DFT results

A (001) slab of Y₂InN in Cmcm, orthorhombic (9.6 Å film) was studied in r2SCAN+D3(BJ), where its DOS near EF (about ±0.2 eV) equals 0.541 states/eV per atom. Within vdW-DF-C09, Sc₂Ni₄AlSi₃ in P4̄m2, tetragonal (+1.12% shear strain between [110] and [001]) is found to have a DOS near EF (about ±0.2 eV) of 0.577 states/eV per atom.